According to HSE, ZnSr2F6 [No. 139] has a conventional cell volume (Z = 2) of 252.8 Å³ and a volume per atom of 14.04 Å³. At the r²SCAN level, In2Ga4N2SbAs3 [No. 1] shows a conventional cell volume (12 atoms) of 249.4 Å³. At the r²SCAN level, RuCrBa2O6 [No. 166] shows a conventional cell volume (hexagonal axes, Z = 9) of 1215 Å³. At the r²SCAN level, TaNiSr2O6 [No. 87] shows a conventional cell volume of 240.0 Å³ and a number of atoms in the cell of 20. According to GGA-PBEsol, Nb6BaO16 [No. 38] has a conventional cell volume (46 atoms) of 599.5 Å³ and a volume per atom of 13.03 Å³. According to r²SCAN, RuNi4Ti5 [No. 123] has a conventional cell volume (10 atoms) of 135.7 Å³ and a volume per atom of 13.57 Å³. According to r²SCAN, Rb2AsO3F [No. 62] has a conventional cell volume of 552.4 Å³ and a number of formula units Z of 4. According to r²SCAN+SOC, MoZrN [No. 31] has a conventional cell volume of 82.59 Å³ and a number of formula units Z of 2. According to WC, Cd3CaSe2Te2 [No. 156] has a conventional cell volume of 261.7 Å³ and a number of formula units Z of 1. At the HSE level, LuSrSb [No. 139] shows a conventional cell volume of 387.5 Å³, a number of formula units Z of 4 and a volume per atom of 32.29 Å³. At the r²SCAN level, GaZnYO4 [No. 5] shows a conventional cell volume of 1025 Å³ and a number of formula units Z of 12. According to LDA, fcc Ca [Fm-3m] has a conventional cell volume (4 atoms) of 152.9 Å³. At the PET-OMAD-S (machine-learned potential) level, InGaAl2N4 [P3m1] shows a conventional cell volume (8 atoms) of 95.22 Å³. At the GGA-PBEsol level, AuIrF6 [No. 148] shows a conventional cell volume (hexagonal axes, 24 atoms) of 335.3 Å³. At the r²SCAN level, AuCu2Ge [No. 62] shows a conventional cell volume of 233.0 Å³ and a number of formula units Z of 4. According to r²SCAN, YMo2Si2C [P4/mmm] has a conventional cell volume of 93.36 Å³ and a number of formula units Z of 1. According to LDA, MoTaSe2Te2 [No. 187] has a conventional cell volume of 134.3 Å³ and a number of formula units Z of 1. At the PET-OMat-S (machine-learned potential) level, Nb5Se4 [I4/m] shows a conventional cell volume of 345.9 Å³, a number of atoms in the cell of 18 and a volume per atom of 19.22 Å³. At the PET-OMAD-S (machine-learned potential) level, AlGa2Sb3 [No. 119] shows a conventional cell volume of 344.6 Å³ and a number of formula units Z of 2. At the GFN1-xTB (tight binding) level, Ga3InAlP5 [No. 8] shows a conventional cell volume of 911.1 Å³ and a number of formula units Z of 4. At the optB86b-vdW level, AgZnZrHf [No. 99] shows a conventional cell volume of 75.61 Å³ and a number of formula units Z of 1. At the r²SCAN+rVV10 level, PbK2H2S3 [No. 1] shows a conventional cell volume (8 atoms) of 188.5 Å³. According to GGA-PBEsol, BaAl2ZrO6 [R32] has a conventional cell volume (hexagonal axes) of 324.8 Å³, a number of atoms in the cell of 30 and a volume per atom of 10.83 Å³. At the GGA-PBEsol level, SnMn3Sc8N2 [No. 38] shows a conventional cell volume (Z = 2) of 522.7 Å³. According to GGA-PBEsol, TcCs2FCl5 [No. 107] has a conventional cell volume of 504.9 Å³ and a number of atoms in the cell of 18. According to GGA-PBE, AuCu3-type Sn3Y [No. 221] has a conventional cell volume (4 atoms) of 105.4 Å³. According to r²SCAN+rVV10, C12H11ClN4O2Pd [No. 12] has a conventional cell volume (Z = 4) of 1241 Å³. At the GGA-PBEsol level, Cd2KCsP2 [No. 164] shows a conventional cell volume of 176.2 Å³ and a number of formula units Z of 1. At the GGA-PBEsol level, Lu2Si2O7 [C2/m] shows a conventional cell volume (Z = 2) of 276.4 Å³ and a volume per atom of 12.56 Å³. At the SCAN level, NiIr [No. 166] shows a conventional cell volume (hexagonal axes) of 72.70 Å³ and a number of formula units Z of 3. At the r²SCAN level, Zr3Mg [No. 221] shows a conventional cell volume (4 atoms) of 89.88 Å³. At the HSE level, CaSnF6 [Fm-3m] shows a conventional cell volume of 602.9 Å³ and a number of atoms in the cell of 32.